{"compound": "In4AlGaAs4Sb2", "space_group": "P1, No. 1", "method": "r2SCAN meta-GGA", "unit cell volume (Z = 1) [Å³]": 341.9}
{"compound": "KSbP2Se6", "space_group": "P2_1, No. 4", "method": "rev-vdW-DF2", "unit-cell volume (Z = 2) [Å³]": 543.6}
{"compound": "CeBi3Se6", "space_group": "P21/m", "method": "r2SCAN+rVV10", "unit cell volume [Å³]": 580.2, "number of formula units Z": 2}
{"compound": "CaCu3Co4O12", "space_group": "Im-3, No. 204", "method": "r2SCAN meta-GGA", "cell volume (Z = 2) [Å³]": 352.0}
{"compound": "EuCa2Sn4", "space_group": "Immm, No. 71", "method": "BEEF-vdW", "cell volume (14 atoms) [Å³]": 450.4}
{"compound": "CdHg4S2Se3", "space_group": "Imm2, No. 44", "method": "PET-MAD-S 1.6 (machine-learned potential)", "unit cell volume [Å³]": 562.2, "number of formula units Z": 2}
{"compound": "Cd3Zn3TeS3Se2", "space_group": "Cm, No. 8", "method": "r2SCAN meta-GGA", "conventional cell volume [Å³]": 597.5, "number of formula units Z": 2}
{"compound": "LaZnAsN", "space_group": "R3m", "method": "r2SCAN meta-GGA", "volume of the conventional unit cell (hexagonal axes, Z = 3) [Å³]": 249.1}
{"compound": "K2CaCl4", "space_group": "C2/m, No. 12", "method": "r2SCAN meta-GGA", "volume of the unit cell (14 atoms) [Å³]": 403.3, "volume per atom [Å³]": 28.81}
{"compound": "BaHf(BO3)2", "space_group": "R-3c", "method": "r2SCAN meta-GGA", "volume of the conventional unit cell (hexagonal axes) [Å³]": 781.2, "number of formula units Z": 6}
{"compound": "ZnSnPAs", "space_group": "I212121", "method": "DFT (PBEsol)", "unit cell volume [Å³]": 377.5, "number of formula units Z": 4}
{"compound": "LaAgMo2O8", "space_group": "I-4", "method": "r2SCAN+rVV10", "volume of the conventional unit cell (24 atoms) [Å³]": 328.2}